Computed values

SrLi2S2 (I41/amd) by r²SCAN → unit-cell volume 456.5 Å³, number of formula units Z 4, volume per atom 22.82 Å³
beta-digallium triselenide (Cc) by GGA-PBEsol → unit cell volume (Z = 4) 486.6 Å³
AgTaWMo (Pm) by r²SCAN → volume of the conventional unit cell (4 atoms) 66.55 Å³
SnPbCd2SeTe3 (Pm) by GGA-PBEsol → unit cell volume 263.7 Å³, number of formula units Z 1, volume per atom 32.97 Å³
Ni2FeV3(PO4)6 (P1) by r2SCAN+U → unit-cell volume (Z = 1) 424.8 Å³, volume per atom 11.80 Å³
La2RuAlO6 (P4/mmm) by GGA-PBEsol → unit cell volume (10 atoms) 114.2 Å³
NaAuF6 (R-3) by HSE → cell volume V (hexagonal axes, Z = 3) 385.9 Å³
K4HgAs2 (R-3m) by r2SCAN+rVV10 → unit-cell volume (hexagonal axes, 21 atoms) 780.8 Å³
CdZnAsI (R3m) by PET-OMAD-S (machine-learned potential) → unit cell volume (hexagonal axes, 12 atoms) 364.8 Å³
MgZn3O4 (P3m1) by rigid-ion Morse (force field) → volume of the conventional unit cell (16 atoms) 187.8 Å³
Gd2NI3 (C2/m) by r2SCAN+rVV10 → cell volume V 747.8 Å³, number of atoms in the cell 24, volume per atom 31.16 Å³
LaTc2Si2 (Imma) by r²SCAN → unit cell volume 366.6 Å³, number of formula units Z 4
BaCaIr2Ge6 (Amm2) by HSEsol+SOC → conventional cell volume 395.1 Å³, number of formula units Z 2
ScGaAlN3 (I4mm) by r²SCAN → cell volume V (Z = 2) 118.1 Å³
MgV3O4 (I4/mmm) by r2SCAN+U → volume of the conventional unit cell (16 atoms) 159.0 Å³
In2Al2N3As (Pmm2) by r²SCAN → unit cell volume (8 atoms) 122.7 Å³, volume per atom 15.33 Å³
Mg2HgS3 (Fdd2) by r²SCAN → unit cell volume 2274 Å³, number of formula units Z 16, volume per atom 23.69 Å³
AlCu (P4/mmm) by SevenNet-l3i5 (machine-learned potential) (remark: doubtful: it relaxed to a cell whose proportions differ from the given one's by over 8%) → unit cell volume 26.88 Å³, number of formula units Z 1
MgB2GeO6 (R-3) by r²SCAN → unit cell volume (hexagonal axes, Z = 3) 260.6 Å³, volume per atom 8.685 Å³
ordered PbSnS0.5Se1.5 (P4mm) by r²SCAN → cell volume V (8 atoms) 223.7 Å³
MgLaZn2In (F222) by PET-OMat-S (machine-learned potential) → cell volume 458.1 Å³, number of formula units Z 4
Sb4Al3PAs6 (R3m) by r²SCAN → unit cell volume (hexagonal axes, 42 atoms) 1267 Å³, volume per atom 30.17 Å³
PbCdI4 (C2/m) by r2SCAN+rVV10 → unit cell volume 472.1 Å³, number of atoms in the cell 12, volume per atom 39.34 Å³
C14 Laves phase Li2Ca (P63/mmc) by vdW-DF-cx → unit cell volume (12 atoms) 333.0 Å³